- TaNbC2 (P-3m1): r²SCAN volumetric mass density 9.416 g/cc, average distance from each atom to its closest neighbor 2.140 Å, unit-cell parameter a 3.706 Å, c-axis length 8.835 Å, average distance from the C site to its 4 nearest neighbors 2.154 Å
- triclinic Lu7HfNb8C16 (lutetium hafnium niobium carbide) (P-1, triclinic): r²SCAN volumetric mass density 9.77 g/cc, formation energy with respect to competing phases -5 meV atom⁻¹, energy of cohesion 7.27 eV/atom, DOS(EF) 0.16 per eV per atom
- La-123 (LaBCO): r²SCAN volumetric mass density 6.64 g/cc, formation energy with respect to competing phases 5 meV atom⁻¹, energy of cohesion 5.07 eV/atom, DOS(EF) 0.23 per eV per atom
- orthorhombic Sc-V-Co compound ScVCo (Imma, orthorhombic): r²SCAN volumetric mass density 5.81 g/cc
- tetragonal Tm-Fe-Al compound TmFe4Al8 (I4/mmm, tetragonal): r²SCAN volumetric mass density 5.39 g/cc, formation energy with respect to competing phases -29 meV atom⁻¹, DOS(EF) 0.47 per eV per atom
- tetragonal Ta-W-Pt compound TaWPt2 (P4/mmm, tetragonal): r²SCAN volumetric mass density 20.00 g/cc, energy of cohesion 7.25 eV/atom, DOS(EF) 0.682 per eV per atom
- (O2)PtF6 (R-3): r²SCAN+rVV10 volumetric mass density 4.71 g/cc
- trigonal Mn-Ga compound Mn2Ga3 (P-3m1, trigonal), AFM, alternating (11-20) planes: PBEsol volumetric mass density 7.279 g/cc, average distance from each atom to its closest neighbor 2.429 Å